DFT results

| Formula | Symmetry | Functional | Result |
|---|---|---|---|
| stillwellite-type BaBAsO₅ | - | DFT-r2SCAN | density 4.57 g/cm³; energy above competing phases -22 meV/atom; cohesive energy 5.56 eV/atom |
| NiMn₂V₃P₆O₂₄ | No. 146 | r2SCAN+U | density 3.41 g/cm³; energy above competing phases 22 meV/atom |